Computed values

barium bismuth copper oxide BaBi4Cu3O12 (Im-3, No. 204); r2SCAN+U; field gradient's asymmetry (Cu): 0.29; quadrupole coupling size (Cu): 39.5 MHz; highest NQR line (Cu): 20.0 MHz; field gradient Vzz (O): -10.5 ×10²¹ V/m²; field gradient's asymmetry (O): 0.58; quadrupole coupling size (O): 6.49 MHz
intermetallic Ba2Sr6Ca (C2/m, No. 12); r2SCAN; field gradient's asymmetry (Ba): 0.60; field gradient's asymmetry (Ca): 0.30